Calculated properties

With r²SCAN+rVV10, we obtain for monoclinic V2SeS3 (C2/m, no. 12) an energy above the hull (EAH) of 61 meV per atom, a cohesive energy of the solid of 4.62 eV/atom, a DOS at E_F of 0.19 per eV per atom, a Sommerfeld parameter γ from the bare DOS at E_F of 2.70 mJ/(mol K²) and a theoretical density of 4.06 g/cm^3.
Calculations on tetragonal Pd3RhZr8 (P4/mmm, no. 123) with r2SCAN yield an energy above the hull (EAH) of 3 meV per atom, a cohesive energy of the solid of 5.79 eV/atom, a DOS at E_F of 0.71 per eV per atom, a Sommerfeld parameter γ from the bare DOS at E_F of 19.9 mJ/(mol K²) and a theoretical density of 8.04 g/cm^3.